{"compound": "CoMnS4", "space_group": "P21/c", "method": "r2SCAN", "net magnetic moment [μB/formula unit]": 0.00}
{"compound": "Sm₆OsO₁₂", "space_group": "R3̄, No. 148", "method": "r2SCAN", "remark": "4f moments left out; the magnetic order is undecided", "net moment [μB/formula unit]": 2.00}